DFT results

At the hybrid DFT (HSE06) level, MgCN2 [R-3m] shows a lattice thermal conductivity in its best direction at 300 K by the Boltzmann equation in HSE06 of 25.84 W/(m K) and a rise in the lattice thermal conductivity in HSE06 at 300 K with one isotope of each element of 3.24 %.
At the r2SCAN with HSE06's shift level, amorphous S$_{44}$Sb$_{43}$Se$_{13}$ (remark: a learned potential made the glass) shows a refractive index at 1550 nm of 3.057.
At the DFT (r2SCAN) level, hexagonal Y$_{3}$AgAl$_{3}$Ge$_{2}$ [P$\bar{6}$2m, hexagonal] shows an interband ε2 (0.5 eV) of 34, an interband ε2 (0.75 eV) of 22, an interband ε2 (1 eV) of 24, an interband ε2 (1.25 eV) of 36, an interband ε2 (1.5 eV) of 36 and an interband ε2 (2 eV) of 21.
According to r2SCAN with HSE06 band edges, Ni on Al's site in Ag2AlBS4 [I-4] has a zero phonon line (electron capture at charge 0) of 2.07 eV, a relaxation energy (electron capture at charge 0) of 0.21 eV, a mean phonon energy (electron capture at charge 0) of 45 meV, a lower bound on the Huang Rhys factor (electron capture at charge 0) of 4.6, a classical barrier to nonradiative capture (electron capture at charge 0) of 4.22 eV and an emission peak if radiative (electron capture at charge 0) of 1.87 eV.
At the DFT (r2SCAN) level, ZnBeO2 [I-42d] shows a largest Pockels coefficient of 1.35 pm/V, a largest n3r of 9.12 pm/V and a largest n3r over the permittivity along the field of 1.08 pm/V.
At the r2SCAN+U level, the inner-shell 2p3/2 electrons of V atoms in orthorhombic VO$_{2}$ [Pmma, orthorhombic] shows a binding energy from the valence band top of 515.71 eV.
At the HSE06 + SOC level, holes in RbBe2(BO3)F2 [R32] shows a highest power factor over relaxation time (300 K) of 15 ×10¹⁰ W/(m K² s), a highest power factor over relaxation time (600 K) of 23 ×10¹⁰ W/(m K² s) and a highest power factor over relaxation time (900 K) of 27 ×10¹⁰ W/(m K² s).
According to DFT (r2SCAN), Ca2Pd5Zn5 [Pmmm] has an elastic constant (C11) of 206 GPa, an elastic constant (C12) of 77.3 GPa, an elastic constant (C13) of 85.1 GPa, an elastic constant (C22) of 144 GPa, an elastic constant (C23) of 63.3 GPa and an elastic constant (C33) of 141 GPa.
According to r2SCAN+rVV10, triclinic C$_{18}$H$_{16}$ClN$_{3}$O$_{2}$ [P$\bar{1}$, triclinic] has a mean Bader charge (C) of 0.24 e, a mean Bader charge (H) of 0.07 e, a mean Bader charge (O) of -1.19 e, a mean Bader charge (N) of -0.93 e and a mean Bader charge (Cl) of -0.26 e.
According to hybrid DFT (HSE06), a pair made of a Hf-on-Ge substitution and a P-on-Ge substitution in α-quartz GeO$_{2}$ has a binding energy (positive if they attract) (Fermi level at the host's own trapped hole's level) of 0.19 eV, a binding energy (positive if they attract) (Fermi level at mid-gap) of 0.36 eV and a binding energy (positive if they attract) (between neutral defects) of 0.36 eV.
At the r2SCAN+rVV10 level, rhombohedral Ge$_{2}$Te$_{3}$ [R$\bar{3}$m, rhombohedral] shows a shear modulus of 7.6 GPa, a Young's modulus of 21.3 GPa, a Poisson ratio of 0.40, a density of 6.36 g/cm³, a hydrostatic bulk modulus of 30.1 GPa and a universal anisotropy index of 8.8.
According to DFT (r2SCAN), EuC2 [I4/mmm] (+2% biaxial strain in the (001) plane) has a lowest optical phonon at the zone centre (negative if imaginary) of 201.0 cm⁻¹.
According to DFT (r2SCAN), trigonal Mg$_{2}$Pt$_{3}$Zn [P$\bar{3}$m1, trigonal] has an absorption of a small sphere in water (400 to 700 nm) of 21 μm²/μm³ and an absorption of a small sphere in water (700 to 1350 nm) of 4.4 μm²/μm³.
According to DFT (r2SCAN), tetragonal Rb$_{2}$NaAmF$_{6}$ [I4/m, tetragonal] has a nearest neighbours (Am–F) of 2.26 Å, a nearest neighbours (Na–F) of 2.28 Å and a nearest neighbours (Rb–F) of 2.89 Å.
According to hybrid DFT (HSE06), trigonal PbAlPuO$_{6}$ [P$\bar{3}$1c, trigonal] has a calculated band gap of 2.16 eV.
According to DFT (PBEsol), orthorhombic In$_{2}$Ga$_{3}$AlP$_{6}$ [Pmm2, orthorhombic] (cell parameters taken from In$_{2}$Ga$_{3}$AlAs$_{6}$) has a calculated smallest direct gap of 0.568 eV.
At the DFT (r2SCAN) level, tetragonal ScNi$_{2}$Cu [P4/mmm, tetragonal] shows a resistivity times mean free path along worst axis of 35.4 ×10⁻¹⁶ Ω m².
According to DFT (r2SCAN), monoclinic Zr$_{2}$Pd$_{4}$Zn$_{3}$ [C2/m, monoclinic] has a permittivity at 633 nm (ε1) of -0.31 and a permittivity at 633 nm (ε2) of 19.
At the DFT (r2SCAN) level, LiGaSi$_{2}$O$_{6}$ clinopyroxene [C2/c, monoclinic] shows an elastic constant (C46) of 7.4 GPa.
At the r2SCAN with HSE06 band edges level, Bi vacancy in Bi10O12(SeO4)3 [C2] (site 4c at 0.24 0.5 0.82, in equilibrium with the phases into which the crystal would decompose) shows a formation energy with Fermi level at valence band top (charge +1) of 0.61 eV, a formation energy with Fermi level at valence band top (charge 0) of 2.34 eV, a formation energy with Fermi level at valence band top (charge -1) of 4.15 eV and a formation energy with Fermi level at valence band top (charge -3) of 6.95 eV.
At the r2SCAN+U+rVV10 shifted to the HSE06 gap level, triclinic TlCaCo$_{2}$Br$_{8}$ [P$\bar{1}$, triclinic] shows a refractive index at long wavelengths of 2.44, an electronic permittivity of 5.96, a refractive index at 589 nm of 1.84, a birefringence at long wavelengths of 0.691, a birefringence at 589 nm of 0.285 and an onset of direct absorption at 1 per μm of 0.70 eV.
According to r2SCAN+rVV10, amorphous Hf$_{0.64}$Si$_{0.36}$O$_{2}$ (remark: a learned potential made the glass; this method failed its lab check; its conductivities tend to be low) has a Allen-Feldman thermal conductivity (100 K) of 0.344 W/(m K), a Allen-Feldman thermal conductivity (150 K) of 0.466 W/(m K), a Allen-Feldman thermal conductivity (200 K) of 0.557 W/(m K), a Allen-Feldman thermal conductivity (250 K) of 0.624 W/(m K), a Allen-Feldman thermal conductivity (400 K) of 0.741 W/(m K) and a Allen-Feldman thermal conductivity (500 K) of 0.780 W/(m K).
At the PBE0 level, B on Si's site next to a vacancy of N in beta-Si3N4 [P63/m] shows a binding energy (positive if they attract) (B_Si(-1) + v_N(+3) → B_Si–v_N(+2)) of 4.06 eV and a binding energy (positive if they attract) (B_Si(-1) + v_N(+1) → B_Si–v_N(0)) of 2.86 eV.
According to DFT (r2SCAN), orthorhombic MgBeO$_{2}$ [Pna2$_{1}$, orthorhombic] (temp. 600 K) has a median free path (heat carriers) of 20 nm, a median speed (heat carriers) of 4.7 km/s and a median lifetime (heat carriers) of 4.0 ps.